Calculated properties

Within HSE, the (10-10) facet of alpha-Ge3N4 (terminated by 2 Ge, with N beneath, from the bulk band edges) is found to have a surface EA of 3.34 eV. Within r2SCAN+rVV10, the (010) facet of ordered Hg0.5Zn0.5Se in Cm, no. 8 (t_film = 6.2 Å) is found to have a surface EA of 4.27 eV. Within r²SCAN, the (10-10) facet of La3MnAlS7 in P63, no. 173 (terminated by a half-occupied layer of Mn, with S beneath, from the bulk band edges) is found to have a surface EA of 2.73 eV. Within HSE, the (110) surface of Ba5Nb2O10 in Cmc21 (ending in half a plane of Ba4O2 over O, from the bulk band edges) is found to have a surface EA of 0.10 eV. Within r²SCAN, the (110) facet of ordered CuTe0.5S1.5 in Cc, no. 9 (Te-terminated, with S and Cu beneath, from the bulk band edges) is found to have a surface EA of 4.33 eV. Within r²SCAN, the (0001) facet of La3ZnAlS7 in P63, no. 173 (Al-terminated, with 3 S (out of 4 S) and Zn beneath, from the bulk band edges) is found to have a surface EA of 3.57 eV. Within HSE, the (10-1) facet of YAsP4 in P21/m, no. 11 (terminated by As (out of YAs), with Y (out of YAs) and 2 P beneath, from the bulk band edges) is found to have a surface EA of 4.48 eV. Within r2SCAN+D4+SOC, the (100) facet of BiF3 in Cmcm, no. 63 (t_film = 9.5 Å) is found to have a surface EA of 2.98 eV. Within r²SCAN, the (011) facet of SrLuCuSe3 in Cmcm, no. 63 (Cu-terminated, with Se beneath, from the bulk band edges) is found to have a surface EA of 3.97 eV. The (011) surface of Cs3HgCl5 in Pnma (ending in Cl over Cl and Hg, from the bulk band edges) was studied in r2SCAN+rVV10, where its surface EA equals 3.75 eV. The (011) surface of FeAlF5 in Immm (ending in F over Fe, from the bulk band edges) was studied in r2SCAN+U, where its surface EA equals 1.83 eV. The (111) facet of diamond (C) (C-terminated, with C beneath, from the bulk band edges) was studied in r²SCAN, where its surface EA equals 2.77 eV. In the lab, it shows a surface electron affinity of -1.3 eV (diamond, (111) face, hydrogen-terminated surface). The (100) facet of RhAsO4 in I41md, no. 109 (O-terminated, with RhAsO2 beneath, from the bulk band edges) was studied in HSE, where its surface EA equals 6.07 eV. The (11-20) facet of BaInAlF6 in P3m1, no. 156 (terminated by 2 F, with BaInAlF2 beneath, from the bulk band edges) was studied in r²SCAN, where its surface EA equals 1.33 eV. The (0001) facet of ordered W0.75Mo0.25S2 in P-6m2, no. 187 (S-terminated, with W, S, S, W, S, S and Mo beneath, from the bulk band edges) was studied in HSE, where its surface EA equals 4.19 eV. The (100) facet of Cs2CuAuBr6 in I4/mmm, no. 139 (t_film = 11.3 Å) was studied in r²SCAN, where its surface EA equals 5.34 eV.